Compound & Space group & Theory & Result \\
\hline
AgBr2 & P-1 & r²SCAN+rVV10 & volume of the unit cell (12 atoms) 325.8 Å³; volume per atom 27.15 Å³ \\
Fe-Co-Ru-Ga compound Fe2CoRu5Ga8 & I4/mmm, no. 139 & PBEsol & volume of the unit cell (32 atoms) 409.0 Å³ \\